DFT results

[SevenNet-0 (machine-learned potential)] Zn-Al compound Zn₂Al₃ (C2/m): unit cell volume = 161.9 Å³, number of formula units Z = 2
[DFT-PBEsol] Ti-Ta-Al compound TiTaAl₂ (Pmmm): unit cell volume (4 atoms) = 64.17 Å³
[DFT-PBEsol] C54 TiSi2 (Fddd): unit cell volume = 331.0 Å³, number of formula units Z = 8
[DFT-r2SCAN] molybdenum ruthenium aluminum carbide Mo₆RuAlC₄ (P6̄m2): unit cell volume (12 atoms) = 146.3 Å³, volume per atom = 12.19 Å³